First-principles data

DFT (r2SCAN) run on Ca5Ga6O14 [Cmc21] finished: unit-cell volume = 1356 Å³, number of atoms in the cell = 100
MACE-MPA-0+D3(BJ) (machine-learned potential) run on Be3Cd2Zn2Se7 [R3m] finished: unit-cell volume (hexagonal axes) = 910.6 Å³, number of atoms in the cell = 42, volume per atom = 21.68 Å³
rev-vdW-DF2 run on Ta2AlC MAX phase [P63/mmc] finished: unit-cell volume (Z = 2) = 114.4 Å³
rev-vdW-DF2 run on GeBi2S2Te2 [R-3m] finished: unit-cell volume (hexagonal axes, Z = 3) = 568.8 Å³
vdW-DF2 run on Hf4SnBN4 [I4/m] finished: unit-cell volume = 273.5 Å³, number of atoms in the cell = 20
DFT (r2SCAN) run on Nb5Al3 [Cmmm] finished: unit-cell volume = 273.6 Å³, number of atoms in the cell = 16
DFT-PBE run on Nd3Co3Bi4 [I-43d] finished: unit-cell volume (40 atoms) = 968.0 Å³
DFT (r2SCAN) run on InGa2AlO6 [C2/c] finished: unit-cell volume = 440.4 Å³, number of atoms in the cell = 40
PET-OMat-S (machine-learned potential) run on AuLi3 [P4/mmm] finished: unit-cell volume (4 atoms) = 77.47 Å³
DFT (r2SCAN) run on Cs2GaAlH4 [Amm2] finished: unit-cell volume = 369.1 Å³, number of formula units Z = 2
PET-OMAD-S (machine-learned potential) run on InGaAl4As6 [Cm] finished: unit-cell volume (24 atoms) = 568.7 Å³
DFT-PBEsol run on Ta5MoC5 [P1] finished: unit-cell volume = 128.3 Å³, number of atoms in the cell = 11
hybrid DFT (HSE06) run on SbPS4 [C2221] finished: unit-cell volume (24 atoms) = 642.3 Å³
DFT-PBEsol run on Pd3IrGe4 [C2/m] finished: unit-cell volume = 258.1 Å³, number of formula units Z = 2
r²SCAN+rVV10 run on GaBN2 [P-6m2] finished: unit-cell volume = 50.02 Å³, number of atoms in the cell = 4
r²SCAN+rVV10 run on MgHgO2 [R-3m] finished: unit-cell volume (hexagonal axes) = 157.6 Å³, number of formula units Z = 3